Simulation summary

According to DFT-r2SCAN, Ca2PtO4 [Pbam] has a rms displacement at 298 K (O, a) of 0.075 Å, a rms displacement at 298 K (O, b) of 0.079 Å and a rms displacement at 298 K (O, c) of 0.070 Å.